Compound	Symmetry	Functional	Result
Li1 Na1 O4 Se1	#82	HSE	volume of the conventional unit cell (14 atoms) 210.6 Å³
ReMoWO9	P3m1	MACE-MPA-0 (machine-learned potential)	volume of the conventional unit cell (12 atoms) 169.8 Å³
As1 In2 P1	#156	r2SCAN+rVV10	volume of the conventional unit cell 107.0 Å³; number of formula units Z 1
Cl1 La1 Se1	#62	GGA-PBEsol	volume of the conventional unit cell (Z = 4) 291.5 Å³